- ZrTi3Si8 (space group Amm2): PET-MAD-S 1.6 (machine-learned potential) unit-cell volume 355.0 Å³, number of formula units Z 2
- GaSrSiH (space group P3m1, #156): PET-OMAD-S (machine-learned potential) unit cell volume 72.16 Å³, number of formula units Z 1